Task: estimate the PBEsol result for GaNScY2 in P4/mmm.
Answer: unit cell volume 96.16 Å³ and number of formula units Z 1

Task: estimate the r2SCAN result for Ti5Si3 in P63/mcm.
Answer: cell volume (16 atoms) 245.3 Å³